Calculated properties

Lu2Cu2In (space group P4/mbm) | DFT (r2SCAN) | closest Cu–Cu contact distance 2.53 angstrom | Lu–Cu nearest-neighbor distance 2.83 angstrom | Cu–In nearest-neighbor distance 2.92 angstrom
MoAuAl₂ (space group P4/mmm) | DFT (r2SCAN) | DOS at EF with SOC 0.27 per eV per atom
Y₅As₄P (space group I4/m) | DFT (r2SCAN) | ε2 at 0.5 eV excluding the intraband (Drude) term 0.70 | ε2 at 0.75 eV excluding the intraband (Drude) term 0.36 | ε2 at 1 eV excluding the intraband (Drude) term 5.6 | ε2 at 1.25 eV excluding the intraband (Drude) term 10 | ε2 at 1.5 eV excluding the intraband (Drude) term 12 | ε2 at 2 eV excluding the intraband (Drude) term 10
Cs₃AgCo₂Br₈ (space group P3̄m1) | r2SCAN+U+rVV10 | 5p-projected electron count per Cs site in the occupied bands 6.0 | VBM-referenced center of mass of the occupied Cs 5p partial DOS -7.12 eV | 4d-projected electron count per Ag site in the occupied bands 9.9 | VBM-referenced center of mass of the occupied Ag 4d partial DOS -2.20 eV | 3d-projected electron count per Co site in the occupied bands 7.3 | VBM-referenced center of mass of the occupied Co 3d partial DOS -3.40 eV